| Formula | Space group | Functional | Remark | Result |
|---|---|---|---|---|
| Tl2PbCu(NO2)6 | Fmmm | r2SCAN+U | - | volume of the conventional unit cell 1229 Å³; number of formula units Z 4 |
| BeZrIrAl | P-43m | PET-OMat-S (machine-learned potential) | - | volume of the conventional unit cell 242.4 Å³; number of formula units Z 4 |
| LaRuSiH | P4/nmm | r²SCAN | - | volume of the conventional unit cell (8 atoms) 136.5 Å³ |
| alpha-Sc | - | TPSS | - | volume of the conventional unit cell (2 atoms) 48.20 Å³ |
| LiPd2Ni9 | P-3m1 | GGA-PBEsol | - | volume of the conventional unit cell (Z = 1) 134.4 Å³ |
| C2H9N4O4PS | P-1 | r2SCAN+rVV10 | - | volume of the conventional unit cell (Z = 2) 417.1 Å³; volume per atom 9.930 Å³ |
| CrPt5 | P4/mmm | PET-OMat-S (machine-learned potential) | - | volume of the conventional unit cell (Z = 1) 89.62 Å³; volume per atom 14.94 Å³ |
| FeSn2 | I4/mcm | BEEF-vdW | not the ground state | volume of the conventional unit cell (Z = 4) 234.8 Å³; volume per atom 19.57 Å³ |
| CuIn3 | P21/m | r²SCAN | - | volume of the conventional unit cell 172.8 Å³; number of atoms in the cell 8; volume per atom 21.60 Å³ |
| KLuO2 | P63/mmc | r2SCAN+D3(BJ)-ATM | - | volume of the conventional unit cell (8 atoms) 120.5 Å³ |
| zinc-blende ZnSe | F-43m | DFT-LDA | - | volume of the conventional unit cell 172.3 Å³; number of atoms in the cell 8 |
| C15 ErPt2 | - | revPBE+D3 | - | volume of the conventional unit cell 429.6 Å³; number of formula units Z 8; volume per atom 17.90 Å³ |
| β′-MoO3 | - | r2SCAN+U | - | volume of the conventional unit cell (32 atoms) 428.2 Å³ |
| VO | P63mc | revTPSS | - | volume of the conventional unit cell 40.42 Å³; number of formula units Z 2 |
| Rb3PuF7 | Cm | r2SCAN+U | - | volume of the conventional unit cell (22 atoms) 468.8 Å³; volume per atom 21.31 Å³ |
| Si4C3Ge | Amm2 | GGA-PBEsol | - | volume of the conventional unit cell 201.3 Å³; number of formula units Z 2 |
| C24H24CoN6O4 | P-1 | r2SCAN+rVV10 | - | volume of the conventional unit cell 511.5 Å³; number of atoms in the cell 59 |
| InB3AsBi3 | Amm2 | MACE-MPA-0 (machine-learned potential) | - | volume of the conventional unit cell 364.2 Å³; number of atoms in the cell 16 |
| Na2C2O4 | P21/c | r²SCAN | - | volume of the conventional unit cell 186.2 Å³; number of formula units Z 2; volume per atom 11.64 Å³ |
| TaCrAlC | P63mc | PET-OMat-S (machine-learned potential) | - | volume of the conventional unit cell 104.3 Å³; number of formula units Z 2; volume per atom 13.04 Å³ |
| ZrPt3 | P63/mmc | r²SCAN | - | volume of the conventional unit cell 130.3 Å³; number of formula units Z 2; volume per atom 16.29 Å³ |
| CoAuCu4 | Pmmm | GGA-PBEsol | - | volume of the conventional unit cell (6 atoms) 73.20 Å³; volume per atom 12.20 Å³ |
| ZnGeO2 | P4/nmm | GGA-PBE | - | volume of the conventional unit cell 123.1 Å³; number of formula units Z 2 |
| Sn2CSi5 | Cmm2 | GGA-PBEsol | - | volume of the conventional unit cell (16 atoms) 323.3 Å³; volume per atom 20.20 Å³ |